{"formula": "orthorhombic CsIrPoO6", "sg": "Imma, no. 74", "xc": "HSE06 hybrid DFT", "maximum magnitude of the atomic-sphere moment μ(Ir) [μB]": 0.82}